First-principles data

Li2SO4·H2O (P21) by DFT (r2SCAN) -> cell volume 204.6 Å³, number of atoms in the cell 20
Al2NP (R3m) by DFT (PBEsol) -> cell volume (hexagonal axes, 12 atoms) 179.3 Å³
SnCuO2 (P4mm) by PBE+D3(BJ) -> cell volume 62.07 Å³, number of formula units Z 1
Gd2Cr3Co14 (R-3m) by PBE+U -> cell volume (hexagonal axes) 723.3 Å³, number of formula units Z 3
simple cubic Sb by DFT-LDA -> cell volume 28.37 Å³, number of atoms in the cell 1, volume per atom 28.37 Å³
Ca8Mg8(NO4)(AsO4)7F8 (C2) by DFT (r2SCAN) -> cell volume 1527 Å³, number of atoms in the cell 128, volume per atom 11.93 Å³
Ge3SiO8 (P3221) by DFT (r2SCAN) -> cell volume 479.5 Å³, number of atoms in the cell 36
Ga2SeS (R3m) by MACE-MPA-0+D3(BJ) (machine-learned potential) -> cell volume (hexagonal axes) 281.9 Å³, number of formula units Z 3, volume per atom 23.49 Å³
Y5V2O12 (P-1) by r2SCAN+U -> cell volume (19 atoms) 241.9 Å³, volume per atom 12.73 Å³
TaVWRu (P4mm) by HSEsol -> cell volume 58.89 Å³, number of formula units Z 1
AgGaSn (R3m) by PET-MAD-S 1.6 (machine-learned potential) -> cell volume (hexagonal axes) 189.0 Å³, number of atoms in the cell 9, volume per atom 21.00 Å³
FePdCu2 (I-4m2) by DFT (PBEsol) -> cell volume (8 atoms) 98.51 Å³, volume per atom 12.31 Å³